Simulation summary

Within the study of a defect (r²SCAN, along one configuration coordinate), C on O's site in Pb5Zr3Ti2O15 in Cm is found to have a full width at half maximum of the defect emission at 300 K of 0.54 eV and a total Huang-Rhys (HR) factor of the defect centre of 15.5.
Within the study of a defect (r²SCAN+rVV10, along one configuration coordinate), the point defect Ag_Hg in Mg2HgSe3 in Cc is found to have a full width at half maximum of the defect emission at 300 K of 0.29 eV and a total Huang-Rhys (HR) factor of the defect centre of 10.0.